Calculated properties

r²SCAN with HSE06 band edges gives nitrogen substituting for oxygen (NO) in Li4WO5 (P-1) (Wyckoff 2i, x = 0.17, y = 0.81, z = 0.57, growth conditions giving the defect its lowest formation energy) a formation energy with Fermi level in mid gap of 1.53 eV.
vdW-DF2 predicts that TiCu2Al (Fm-3m) (+1.5% uniaxial strain along [110]) has a calculated band gap of 0.00 eV.
DFT-r2SCAN gives Ni5SiBi (I4/mmm) (remark: the magnetic order is undecided) a largest atomic moment of 0.24 μB, a magnetisation of 0.08 T, a size of the spin polarisation at Fermi level of 22 % and a lead of parallel spins over the best other order of 1 meV per magnetic atom.
DFT-r2SCAN gives Sc5Ag4Au (P4/mmm) a colour CIELAB (L*) of 64, a colour CIELAB (a*) of 12, a colour CIELAB (b*) of -4 and a colour CIELAB (C*) of 12.
DFT-r2SCAN gives La12Cu5In (Immm) a plasma frequency of 1.87 eV, a rms Fermi velocity of 1.94 ×10⁵ m/s, a resistivity times mean free path of 29.8 ×10⁻¹⁶ Ω m², a lowest plasma frequency of 1.78 eV, a highest plasma frequency of 1.91 eV and a resistivity times mean free path along best axis of 28.3 ×10⁻¹⁶ Ω m².
DFT-HSE06 predicts that Ag8CuNi (Cmmm) (biaxially strained by +3% in the (001) plane, cell otherwise fixed) has a density of states within about 0.2 eV of the Fermi level of 0.249 states/eV per atom, an energy relative to the unstrained cell of 17.00 meV/atom and a mean in-plane stress, positive in tension of 5.071 GPa.
DFT-PBEsol gives Ti substituting for Sc in KNa2ScBr6 (R3) (1 in 4) a net spin moment of the cell of 1 μB and a largest spin moment on one atom of 0.878 μB.
DFT-r2SCAN predicts that TbPtGe (Pnma) has an elastic constant (C11) of 188 GPa, an elastic constant (C12) of 70.0 GPa, an elastic constant (C13) of 82.6 GPa, an elastic constant (C22) of 234 GPa, an elastic constant (C23) of 130 GPa and an elastic constant (C33) of 218 GPa.
DFT-r2SCAN predicts that the (102) surface of Cu4CdZnSn2S8 (P-42m) (ending in S over Cu2ZnSnS2) has a work function of 5.48 eV.
LDA+SOC gives hexagonal Mn3Ge a net magnetic moment of 1.42 μB/atom. In the lab, Mn3Ge (D0_22, I4/mmm) shows a saturation moment per atom of 0.23 μB (298 K, composition Mn3.4Ge).
DFT-r2SCAN gives Cr8Fe (I4/mmm) a bulk modulus of 117 GPa.
MEAM (force field) gives nickel trialuminide (C2/m) (+1% [100] uniaxial strain) a lowest optical phonon at the zone centre (negative if imaginary) of 158.3 cm⁻¹.
DFT-r2SCAN gives Y2RhZn6 (P-3m1) an interband ε2 (3 eV) of 12 and an interband ε2 (5 eV) of 6.2.
DFT-r2SCAN gives EuHfF7 (P21) a sizes of spin moments (with spin-orbit coupling, Eu) of 5.84 μB and a net spin moment (with spin-orbit coupling) of 5.98 μB per formula unit.
DFT-r2SCAN gives Mg3ZnS4 (P-43m) (temperature: 300 K) a frequency below which heat is carried (50%) of 64 cm-1 and a frequency below which heat is carried (90%) of 158 cm-1.
r²SCAN+rVV10 shifted to the HSE06 gap gives C16H16ClNO3S (P21) a refractive index at long wavelengths of 1.73, an electronic permittivity of 3.01, a refractive index at 589 nm of 1.77, a birefringence at long wavelengths of 0.174, a birefringence at 589 nm of 0.193 and a Abbe number of 29.